crystal & space group & system & theory & remark & result \\
\hline
Ga$_{4}$SbAsP$_{2}$ & Pmn2$_{1}$, #31 & - & hybrid DFT (HSE06) & - & theoretical energy band gap 1.37 eV \\
K$_{3}$MnRh$_{3}$S$_{8}$ & R$\bar{3}$m, #166 & - & r²SCAN shifted to the HSE06 gap & - & refractive index extrapolated to infinite wavelength 2.95; ion-clamped dielectric constant 8.71; n at 589 nm 3.38; long-wavelength birefringence 0.677; birefringence at 589 nm 1.325; energy at which direct absorption first reaches 1 per micrometre 1.45 eV \\
Mg$_{2}$OS & Pmmn, #59 & - & DFT (PBEsol) & - & average volume per atom 13.8 Å^3/atom \\
Cs$_{3}$PmDy$_{2}$Te$_{6}$ & C2/m, #12 & - & r²SCAN+rVV10 & - & formation energy from the elements -1.67 eV per atom \\
(001) Mg$_{5}$ZrPd$_{6}$ surface & Immm, #71 & Mg$_{2}$Pd$_{2}$ termination above MgZrPd$_{2}$ & DFT (r2SCAN) & - & mean in-plane tensile surface stress 1.2 N/m \\
Sc2Zr4In3 & C2/m & - & DFT (r2SCAN) & metallic, and in good metals electrons carry most of the heat & Pugh's ductility index (B/G) 2.67; longitudinal speed of sound 4.42 km s⁻¹; S-wave velocity V$_{S}$ 2.21 km s⁻¹; average sound speed v$_{avg}$ 2.48 km s⁻¹; Debye temperature 261 K; κ$_{L}$,min 0.61 W/(m·K) \\
(121) Sr$_{3}$CaGe$_{2}$ surface & Ibam, #72 & Sr termination above Sr and SrCa, from the bulk band edges & hybrid DFT (HSE06) & - & surface electron affinity χ 1.79 eV \\
Cu2HgSnSeS3 & Cm & La-for-Hg substitution (LaHg) & r²SCAN with HSE06 band edges & - & (+/0) level relative to the valence band maximum 0.61 eV; (+/0) level's depth below the conduction band minimum 0.01 eV \\
NbRh$_{2}$Ir & P4/mmm, #123 & - & DFT (r2SCAN) & - & L* (CIELAB colour) 84; a* value 1; b* value -3; chroma C* 3 \\
YAgTeS & P2$_{1}$, #4 & - & r²SCAN+rVV10 & - & theoretical energy band gap 1.06 eV \\
Pt$_{2}$In & P6$_{3}$/mmc, #194 & +1% biaxial strain in the (0001) plane & MS0 & - & near-Fermi-level density of states (DOS, window half-width ≈ 0.2 eV) 0.362 states/eV per atom; total energy per atom referenced to zero strain 4.552 meV atom⁻¹; average in-plane normal stress (+ tensile, − compressive) 4.295 GPa \\
RbAlVF$_{6}$ & Imma, #74 & - & hybrid DFT (HSE06) & - & theoretical energy band gap 3.55 eV \\
Mg$_{2}$HgZn$_{2}$Te$_{5}$ & R3m, #160 & at 1 GPa & DFT (r2SCAN) & - & lowest ω$_{opt}$(Γ) (< 0 if imaginary) 16.77 cm-1 \\
ZnAlSbS & R3m, #160 & - & PET-OMAD-S (machine-learned potential) & without LO-TO splitting & highest optical phonon frequency at Γ 412 cm-1 \\
Ti$_{2}$Sb & P4/nmm, #129 & - & DFT (r2SCAN) & - & mean net atomic charge of Ti from Bader analysis 0.91 e; mean net atomic charge of Sb from Bader analysis -1.83 e \\
SnHf$_{3}$O$_{8}$ & Immm, #71 & - & DFT (r2SCAN) & doubtful: two programs disagree under PBEsol & Tr(κ$_{L}$)/3 at 300 K 21.07 W/(m·K); average lattice thermal conductivity of the isotopically pure crystal at 300 K 21.27 W/(m·K) \\